DFT results

Crystal & Space group & Theory & Result \\
\hline
Nb6AsPS12 & Pm & PET-MAD-S 1.6 (machine-learned potential) & cell volume V 374.4 Å³; number of formula units Z 1; volume per atom 18.72 Å³ \\
Ca4La4IrPd31Al8 & Pmmm & r²SCAN & volume of the conventional unit cell 798.2 Å³; number of atoms in the cell 48 \\
NaLiSO & P3m1, no. 156 & GGA-PBE & unit cell volume (Z = 2) 136.1 Å³ \\
MgZnSe2 & R3m, no. 160 & DFT-LDA & conventional cell volume (hexagonal axes) 280.1 Å³; number of formula units Z 3; volume per atom 23.34 Å³ \\
WPt3 & P4/mmm, no. 123 & EAM (force field) & conventional cell volume (4 atoms) 62.61 Å³; volume per atom 15.65 Å³ \\
ZrTiSb & I4/mmm & r²SCAN & volume of the unit cell (12 atoms) 247.2 Å³; volume per atom 20.60 Å³ \\
Nb5S8 & C2/m & r²SCAN+rVV10 & unit cell volume (26 atoms) 474.2 Å³ \\
W2V2Ge3Si5 & P4mm, no. 99 & HSEsol & unit cell volume (12 atoms) 159.4 Å³; volume per atom 13.28 Å³ \\
LaPd2As2 & Fmmm, no. 69 & PET-OMAD-S (machine-learned potential) & unit cell volume (20 atoms) 381.5 Å³ \\
Cu3AgIn & Cm, no. 8 & r²SCAN & unit-cell volume 145.6 Å³; number of formula units Z 2 \\
Bi4SSe5 & C2/m, no. 12 & PBE+D3(BJ) & unit cell volume 554.3 Å³; number of atoms in the cell 20; volume per atom 27.71 Å³ \\
GeHfO3 & P2_1/m, no. 11 & r²SCAN & cell volume 135.1 Å³; number of atoms in the cell 10; volume per atom 13.51 Å³ \\